DFT results

We ran r2SCAN+SOC on TiCuAl (P4/nmm, tetragonal) and found that its unit cell volume is 86.66 Å³, its number of formula units Z is 2 and its volume per atom is 14.44 Å³. We ran r2SCAN+rVV10 on cubic Mg3N2 and found that its unit cell volume is 975.2 Å³ and its number of formula units Z is 16. We ran r2SCAN on BeZnTeS (Cm, monoclinic) and found that its unit cell volume (Z = 4) is 333.0 Å³ and its volume per atom is 20.81 Å³. We ran OFR2 on full-Heusler Ru2TiSi and found that its unit cell volume (Z = 4) is 210.1 Å³. When NbNi3 (Pmmn, orthorhombic) is calculated with r2SCAN, the unit cell volume is 96.30 Å³ and the number of formula units Z is 2. We ran vdW-DF3-opt2 on Re3C (P-6m2, hexagonal) and found that its unit cell volume is 49.48 Å³, its number of formula units Z is 1 and its volume per atom is 12.37 Å³. We ran MACE-MPA-0 (machine-learned potential) on Ni2Cu2InSn (I4mm, tetragonal) and found that its unit cell volume is 182.4 Å³, its number of atoms in the cell is 12 and its volume per atom is 15.20 Å³. When CsRhSe2 (R-3m, rhombohedral) is calculated with r2SCAN, the unit cell volume (hexagonal axes, Z = 3) is 307.5 Å³. We ran PBE on Ga6PAs3Sb2 (P3m1, trigonal) and found that its unit cell volume (12 atoms) is 250.4 Å³. When Rb4Ge(P2Se6)2 (Pca21) is calculated with B3LYP (remark: it relaxed far from the starting structure), the unit cell volume is 3079 Å³, the number of atoms in the cell is 84 and the volume per atom is 36.65 Å³. When MgAgSn (P63/mmc) is calculated with rev-vdW-DF2, the unit cell volume (Z = 2) is 133.1 Å³. When MgTi3V2Si2O16 (P-4, tetragonal) is calculated with r2SCAN, the unit cell volume is 520.1 Å³ and the number of atoms in the cell is 24.